First-principles data

| Compound | Space group | Theory | Result |
|---|---|---|---|
| Mo3Ti | P4/mmm, #123 | r2SCAN meta-GGA | cell volume V 62.41 Å³; number of atoms in the cell 4; volume per atom 15.60 Å³ |
| BiAgS2 | R-3m, #166 | r2SCAN meta-GGA | cell volume V (hexagonal axes, Z = 3) 266.7 Å³ |
| Ti4O5 | I4/m, #87 | PET-OMAD-S (machine-learned potential) | unit-cell volume (Z = 2) 176.6 Å³; volume per atom 9.810 Å³ |
| Al2Hf2Gd | P4_2/mnm, #136 | PBE+U | unit cell volume (20 atoms) 432.0 Å³ |
| Al5Sr | P6/mmm, #191 | r2SCAN meta-GGA | volume of the unit cell 123.7 Å³; number of atoms in the cell 6; volume per atom 20.62 Å³ |
| Pb4V2O21Se6 | Fdd2, #43 | HSEsol | volume of the conventional unit cell (264 atoms) 3947 Å³ |
| Mo2MnGaN | P4/mmm | r2SCAN meta-GGA | volume of the conventional unit cell (5 atoms) 65.30 Å³ |
| InAg2Ca | P4/mmm, #123 | DFT (PBEsol) | unit-cell volume (Z = 1) 85.74 Å³; volume per atom 21.43 Å³ |
| PtSrAs2O5 | Cm, #8 | r2SCAN meta-GGA | unit-cell volume 291.2 Å³; number of formula units Z 2 |
| Ni5Pt2Fe3 | P4/mmm, #123 | SevenNet-0 (machine-learned potential) | unit cell volume 121.4 Å³; number of formula units Z 1; volume per atom 12.14 Å³ |
| InGa3As4 | Cm | MACE-MPA-0 (machine-learned potential) | unit cell volume 402.9 Å³; number of atoms in the cell 16 |
| SnAuPd6 | P-6m2, #187 | HSE06 hybrid DFT | unit-cell volume 126.3 Å³; number of atoms in the cell 8 |
| Rb4Na2AsP | P-6m2 | r2SCAN meta-GGA | unit cell volume 279.2 Å³; number of formula units Z 1; volume per atom 34.90 Å³ |
| AsAuF6 | Fm-3m, #225 | r2SCAN meta-GGA | cell volume 596.0 Å³; number of formula units Z 4; volume per atom 18.63 Å³ |
| CrMn2Ir3 | Amm2 | DFT (PBEsol) | cell volume V (12 atoms) 148.9 Å³ |
| β-GaS | P6_3/mmc, #194 | r²SCAN+D3(BJ)-ATM | volume of the conventional unit cell (Z = 4) 173.6 Å³ |
| Ca3Sr2Ba2 | P-1, #2 | r2SCAN meta-GGA | unit cell volume (Z = 1) 367.7 Å³; volume per atom 52.53 Å³ |
| L12 Ni3Si | - | revTPSS | volume of the unit cell 41.20 Å³; number of atoms in the cell 4 |
| ordered Hf0.75Ti0.25O2 | I-42m, #121 | LAK | unit cell volume (24 atoms) 265.3 Å³ |
| Cs2GeO2Se | P2_1/m, #11 | r²SCAN+rVV10 | volume of the unit cell (Z = 4) 704.2 Å³ |
| corundum-type Mn2O3 | R-3c | r2SCAN meta-GGA | unit cell volume (hexagonal axes) 304.4 Å³; number of atoms in the cell 30; volume per atom 10.15 Å³ |
| hexagonal La2O3 | P-3m1 | vdW-DF | cell volume (5 atoms) 86.22 Å³; volume per atom 17.24 Å³ |
| AsBr3Cl14 | R3, #146 | r²SCAN+D4 | unit cell volume (hexagonal axes, Z = 3) 1540 Å³ |
| TiLi2O3 | Cmc2_1, #36 | r2SCAN meta-GGA | unit cell volume (Z = 4) 264.5 Å³ |